- cubic TlCu₄Au₃O₁₂ (space group Im3̄): r2SCAN meta-GGA total magnetic moment 0.00 μB per formula unit
- tetragonal V₇Cr (space group I4/mmm): r2SCAN meta-GGA total magnetic moment 0.00 μB per formula unit
- tetragonal CaYSc₂ (space group P4mm): r2SCAN meta-GGA total magnetic moment 0.01 μB per formula unit
- Cs3TaSnAs4 (space group Cmc21): r2SCAN meta-GGA total magnetic moment 0.00 μB per formula unit
- RbPbLaF6 (space group Imm2): r2SCAN+U total magnetic moment 0.00 μB per formula unit
- trigonal Cs₂In₂Fe₂O₇ (space group P3̄1m): PBE+U total magnetic moment 0.00 μB per formula unit
- triclinic Au₄ICl₇ (space group P1): r2SCAN meta-GGA total magnetic moment 0.00 μB per formula unit
- hexagonal RhCo₄Ag (space group P6̄): DFT (PBEsol) (remark: another spin order may be lower) total magnetic moment 7.85 μB per formula unit
- monoclinic NaP₄N₇ (space group C2/c): r2SCAN meta-GGA total magnetic moment 0.00 μB per formula unit
- Na6CrFeSi2C2O14 (space group Pm): r2SCAN meta-GGA (remark: not the ground state) total magnetic moment 8.00 μB per formula unit
- Sr23CaHf4O32 (space group Cmmm): r2SCAN0 total magnetic moment 0.00 μB per formula unit
- Nb2O5 (space group Pmmn): r2SCAN meta-GGA total magnetic moment 0.00 μB per formula unit